Task: estimate the DFT (r2SCAN) result for Sr$_4$Cu$_2$O$_7$ (space group P2$_1$/c) (at 600 K).
Answer: frequency below which phonons contribute 50% of κ$_L$ 62 cm-1 and frequency below which phonons contribute 90% of κ$_L$ 162 cm-1